{"formula": "demicheleite-(Cl) (BiSCl)", "sg": "Pnma", "xc": "revTPSS", "conventional cell volume (Z = 4) [Å³]": 322.3}
{"formula": "AlV4O8", "sg": "R3m", "xc": "r2SCAN+U", "unit cell volume (hexagonal axes, Z = 3) [Å³]": 418.1, "volume per atom [Å³]": 10.72}
{"formula": "rock-salt ZrC", "sg": "Fm-3m", "xc": "PW91", "unit cell volume (Z = 4) [Å³]": 104.4}
{"formula": "indium monosulfide (InS)", "sg": "Pnnm", "xc": "MACE-MPA-0 (machine-learned potential)", "remark": "doubtful: it relaxed to a cell whose proportions differ from the given one's by over 8%", "unit cell volume (Z = 4) [Å³]": 199.4}
{"formula": "CsInRuH6", "sg": "P312", "xc": "PBEsol", "volume of the conventional unit cell [Å³]": 128.1, "number of atoms in the cell": 9}
{"formula": "Cd3S2Se", "sg": "C2/c", "xc": "r2SCAN+rVV10", "unit cell volume [Å³]": 500.8, "number of atoms in the cell": 24}
{"formula": "CuAgHgSnS4", "sg": "I-4", "xc": "HSE06", "cell volume [Å³]": 370.1, "number of formula units Z": 2, "volume per atom [Å³]": 23.13}
{"formula": "α-lithium oxide", "xc": "PBEsol", "cell volume [Å³]": 96.42, "number of atoms in the cell": 12}
{"formula": "TiSnTe4", "sg": "Cmc2_1", "xc": "r2SCAN+rVV10", "conventional cell volume [Å³]": 730.4, "number of formula units Z": 4}
{"formula": "RaSnWO6", "sg": "P2_1/c", "xc": "r2SCAN", "unit cell volume [Å³]": 528.1, "number of atoms in the cell": 36}
{"formula": "Rb2CuNi3F12", "sg": "R-3m", "xc": "r2SCAN+U", "unit-cell volume (hexagonal axes) [Å³]": 769.5, "number of formula units Z": 3}
{"formula": "Au2CoSn", "sg": "Fm-3m", "xc": "PBEsol", "remark": "not the ground state", "conventional cell volume (16 atoms) [Å³]": 266.9}
{"formula": "AlHf2O3", "sg": "P-1", "xc": "r2SCAN", "unit cell volume (72 atoms) [Å³]": 943.9, "volume per atom [Å³]": 13.11}
{"formula": "HfRhZn", "sg": "Cmcm", "xc": "r2SCAN+rVV10", "unit-cell volume (Z = 4) [Å³]": 195.5}
{"formula": "KTi2NbN4", "sg": "P2_1/m", "xc": "r2SCAN", "cell volume (Z = 2) [Å³]": 184.2}
{"formula": "YPdAl4Ge2", "sg": "R-3m", "xc": "r2SCAN", "cell volume V (hexagonal axes, Z = 3) [Å³]": 464.6}